Simulation summary

At the G0W0 from r²SCAN level, NaHf3S6 in C2/m shows a G0W0/r2SCAN relative band narrowing at EF of -3 %, a G0W0 occupied bandwidth (r2SCAN starting point) of 0.44 eV and a G0W0 quasiparticle weight at the Fermi level (r2SCAN starting point) of 0.608.